First-principles data

## Sr3Si8P14 (P2_1/c)
r2SCAN with spin–orbit coupling results
SOC-induced valence-band spin splitting: 0.00 meV
valence-band spin-splitting coefficient α: 0.00 eV Å
spin splitting of the conduction band: 0.00 meV
coefficient α of the linear-in-k spin splitting in the conduction band: 0.00 eV Å